Calculated properties

B1 LaTe; LDA; conventional cell volume (8 atoms): 258.1 Å³
In₃AgAs₂Te₂ in P-4m2, no. 115; HSE06+D3; conventional cell volume: 237.8 Å³; number of formula units Z: 1
AgSbP2Se6 in R-3; r²SCAN; unit cell volume (hexagonal axes): 1610 Å³; number of formula units Z: 6
CoMn₂Sb in Cmcm, no. 63; r²SCAN; unit-cell volume: 243.5 Å³; number of atoms in the cell: 16
CuMnTe₂ in P-3m1, no. 164; PBEsol; cell volume (4 atoms): 82.45 Å³
TiAl2 in Cmmm; MS-B86bl; cell volume: 191.9 Å³; number of formula units Z: 4; volume per atom: 15.99 Å³
NaHgGe in P21/c; LDA; unit cell volume (12 atoms): 263.2 Å³
Si₂GeC in P3m1, no. 156; PBEsol; volume of the unit cell (4 atoms): 61.00 Å³